Computed values

At the r2SCAN+U level, K$_3$Ni$_2$F$_7$ in I4/mmm shows a field gradient Vzz (Ni) of -1.20 ×10²¹ V/m², a field gradient's asymmetry (Ni) of 0.00, a quadrupole coupling size (Ni) of 4.71 MHz and a highest NQR line (Ni) of 2.36 MHz.

At the DFT (PBEsol) level, NiCu2In4 in R-3m (+2% biaxial strain in the (0001) plane) shows a lowest optical phonon at the zone centre (negative if imaginary) of 69.74 cm⁻¹.

According to r2SCAN meta-GGA, Cs$_2$U$_3$HfO$_{12}$ in R$\bar{3}$m has a field gradient Vzz (Cs) of 0.45 ×10²¹ V/m², a field gradient's asymmetry (Cs) of 0.00, a quadrupole coupling size (Cs) of 0.038 MHz, a highest NQR line (Cs) of 0.008 MHz, a field gradient Vzz (U) of 10.3 ×10²¹ V/m² and a field gradient's asymmetry (U) of 0.96.

At the r2SCAN meta-GGA level, Ba3In2Al2 in C2/m shows a plasma frequency of 2.33 eV, a rms Fermi velocity of 3.80 ×10⁵ m/s, a resistivity times mean free path of 36.6 ×10⁻¹⁶ Ω m², a lowest plasma frequency of 1.06 eV, a highest plasma frequency of 3.49 eV and a resistivity times mean free path along best axis of 17.2 ×10⁻¹⁶ Ω m².

According to r2SCAN meta-GGA, Th$_2$Ni$_{17}$ in P6$_3$/mmc has a states at the Fermi level of 1.11 per eV per atom.

According to r2SCAN meta-GGA, Cr$_5$B$_2$P in I4/mcm has a root-mean-square Fermi velocity of 2.18 10⁵ m/s, a plasma frequency along a of 2.86 eV, a plasma frequency along b of 2.86 eV and a plasma frequency along c of 2.70 eV.

At the N12 level, a (010) slab of Sr$_3$Mg$_2$Au$_3$Sn in Amm2 (6.7 Å film) shows a work function of 2.45 eV.

At the r2SCAN+D3 level, CaFeSi2O6 in C2/c shows a spin moment of Fe of 3.43 μB.

At the r2SCAN+rVV10 level, Pd$_2$OsTe$_6$ in P$\bar{3}$1m shows a calculated band gap of 0.00 eV.

At the r2SCAN meta-GGA level, Ca$_4$Rh$_2$Zn$_3$ in C2/m shows a reflectance (450 nm) of 45 %, a reflectance (550 nm) of 49 %, a reflectance (633 nm) of 55 % and a reflectance (650 nm) of 56 %.

According to r2SCAN meta-GGA, Ag$_2$MgGeS$_4$ in Pmn2$_1$ (at 300 K) has a cubic forces at classical thermal displacements percent of harmonic of 22, a four phonon percent of heat carrying phonons scattering of 24 and a tunnelling percent of conductivity of 15.

At the r2SCAN meta-GGA level, Ni3Pt2 in Pm shows a shear modulus of 90.2 GPa, a Young's modulus of 237 GPa, a Poisson ratio of 0.32, a density of 14.7 g/cm³, a hydrostatic bulk modulus of 215 GPa and a universal anisotropy index of 0.78.

According to r2SCAN+rVV10, SrMgTe2 in R-3m (at 300 K) has a cubic forces at classical thermal displacements percent of harmonic of 22, a four phonon percent of heat carrying phonons scattering of 10 and a tunnelling percent of conductivity of 6.

At the r2SCAN+U level, Cs$_4$Pu$_3$Si$_4$O$_{17}$ in P1 shows a calculated band gap of 1.23 eV.

According to GLLB-SC, C2H6N10O2 in P-1 (at 1.5 GPa) (remark: doubtful) has a mean electron mass of 3.60 electron masses.

At the r2SCAN meta-GGA level, a neutral N vacancy in Sc3AlN in Pm-3m (N-rich) shows a unrelaxed formation energy of 5.43 eV and a change of net moment of 0.0 μB.

According to r2SCAN meta-GGA, Mg$_5$AgAu$_2$ in Pbam has a field gradient Vzz (Ag) of -2.56 ×10²¹ V/m².

According to r2SCAN meta-GGA, Ni$_3$Cu in P$\bar{6}$m2 has a log moment slope with log volume of 1.16 and a hydrostatic bulk modulus of 193 GPa.

At the r2SCAN+U level, Rb$_3$Cr(OH)$_6$ in R$\bar{3}$c shows an energy of formation of -1.54 eV per atom.

According to r2SCAN meta-GGA, ZrAu2Zn2 in Cmcm has a states at Fermi level with spin-orbit coupling of 0.31 per eV per atom.

At the HSE06 hybrid DFT level, Ca$_2$HfZrSbP$_3$ in Pm (+0.5% biaxial strain in the (001) plane) shows a density of states within about 0.2 eV of the Fermi level of 0.102 states/eV per atom, an energy relative to the unstrained cell of 0.523 meV/atom and a mean in-plane stress, positive in tension of 0.710 GPa.

At the r2SCAN meta-GGA level, GeO in Pca21 shows a band gap's slope at 300 K (by vibrations at a fixed lattice) of -0.58 meV/K, a band gap's zero point shift (by vibrations at a fixed lattice) of -243 meV and a band gap's shift at 300 K (by vibrations at a fixed lattice) of -357 meV.

At the r2SCAN and r2SCAN+rVV10 level, BiInS$_3$ in Ama2 (remark: signs depend on the cell's orientation) shows a Pockels coefficient (r33) of 8.49 pm/V, a Pockels coefficient (r51) of -5.85 pm/V, a Pockels coefficient (r13) of -4.11 pm/V, a Pockels coefficient (r23) of -1.95 pm/V and a Pockels coefficient (r42) of 0.37 pm/V.

At the rVV10 level, Mo$_2$SSe$_2$Te in Pm (-2% biaxial strain in the (001) plane) shows an energy relative to the unstrained cell of 10.51 meV/atom and a mean in-plane stress, positive in tension of -3.938 GPa.